Simulation summary

When Co3Al [Fm-3m] is calculated with DFT-r2SCAN, the volume of the unit cell is 181.0 Å³, the number of atoms in the cell is 16 and the volume per atom is 11.31 Å³.

We ran DFT-PBEsol on RhCoCdAl [F-43m] and found that its volume of the unit cell is 221.9 Å³, its number of formula units Z is 4 and its volume per atom is 13.87 Å³.

We ran PET-OMat-S (machine-learned potential) on ZnCuSn2O6 [Cm] and found that its volume of the unit cell is 275.0 Å³ and its number of atoms in the cell is 20.

When TiBiRu2O6 [R3] is calculated with SevenNet-l3i5 (machine-learned potential) (remark: doubtful: it relaxed to a cell whose proportions differ from the given one's by over 8%), the volume of the unit cell (hexagonal axes, 30 atoms) is 356.3 Å³.

We ran SevenNet-l3i5 (machine-learned potential) on double perovskite strontium aluminum tantalate [Fm-3m] and found that its volume of the unit cell is 486.1 Å³ and its number of atoms in the cell is 40.

When K2BiSbF12 [Cmmm] is calculated with DFT-PBEsol, the volume of the unit cell (32 atoms) is 554.9 Å³.

We ran DFT-PBEsol on Ca2PdIn [Cmmm] and found that its volume of the unit cell is 192.0 Å³ and its number of formula units Z is 2.

We ran BLYP on LiV3O8 [P21/m] and found that its volume of the unit cell (24 atoms) is 293.5 Å³.

When PtPdSi [Amm2] is calculated with DFT-r2SCAN, the volume of the unit cell (18 atoms) is 258.1 Å³ and the volume per atom is 14.34 Å³.

When Zn2Hf(CN2)N2 [P-3m1] is calculated with DFT-r2SCAN, the volume of the unit cell (Z = 1) is 97.76 Å³ and the volume per atom is 12.22 Å³.

When CaCdVO4 [Cm] is calculated with DFT-HSE06, the volume of the unit cell (Z = 2) is 190.2 Å³ and the volume per atom is 13.59 Å³.

We ran PET-MAD-S 1.6+D3(BJ) (machine-learned potential) on cadmoselite (cadmium selenide) and found that its volume of the unit cell (4 atoms) is 113.4 Å³.